DFT results

| crystal | space group | method | real part of the dielectric constant at a wavelength of 633 nm | imaginary part of the dielectric constant at a wavelength of 633 nm |
|---|---|---|---|---|
| Sc8PSe3S4 | R-3m, no. 166 | DFT-r2SCAN | -3.8 | 4.6 |
| Ga2ZnMg3Y3 | P-62m, no. 189 | DFT-r2SCAN | -1.8 | 24 |
| Pt3Yb5 | P6_3/mcm, no. 193 | DFT-r2SCAN | -0.02 | 22 |
| In4MgY5 | P4/mmm, no. 123 | DFT-r2SCAN | -3.8 | 25 |
| Zn5Pd2Y | Immm, no. 71 | DFT-r2SCAN | -19 | 11 |
| TiPdPt14 | P4/mmm | DFT-r2SCAN | -23 | 29 |
| CuInSn4 | C2/c | DFT-r2SCAN | -31 | 27 |
| Y2Ir3Si | P63/mmc | DFT-r2SCAN | 1.5 | 17 |
| Pd9NbMg2 | P4/mmm, no. 123 | DFT-r2SCAN | -6.3 | 35 |
| beta-MoB2 | R-3m | DFT-r2SCAN | -0.45 | 17 |
| Ni8AlP2 | Immm | DFT-r2SCAN | -7.1 | 18 |
| La4SbAsSe2 | P2/m, no. 10 | r2SCAN+rVV10 | 7.5 | 3.0 |
| SnEu2LaN | P4/mmm, no. 123 | r2SCAN+rVV10 | 6.8 | 13 |
| Nb2Ni3Al | P63/mmc | DFT-r2SCAN | -0.88 | 30 |
| Sr4Tl2N | I41/amd | DFT-r2SCAN | -1.1 | 18 |
| Cu2ScGe2 | P4/nmm, no. 129 | DFT-r2SCAN | -5.2 | 29 |